DFT results

1. Sr2SiS4 in #11: r²SCAN depth of the self-trapped hole's level 1.92 eV, hole self-trapping energy 0.54 eV
2. CaY2O4 in Fd-3m: r²SCAN depth of the self-trapped hole's level 1.36 eV, hole self-trapping energy 0.48 eV